Simulation summary

[r2SCAN+rVV10] monoclinic CH6N2 (space group P2_1/c): computed least direct gap = 4.74 eV
[HSE06 hybrid DFT] monoclinic CuAuI2 (space group Pm): computed least direct gap = 1.09 eV, computed band gap with spin-orbit coupling = 1.00 eV, computed least direct gap with spin-orbit coupling = 1.00 eV